| crystal | symmetry | functional | mean S–neighbor distance (2 nearest neighbors) [Å] |
|---|---|---|---|
| Al₄SSe₅ | No. 1 | DFT-HSE06 | 2.314 |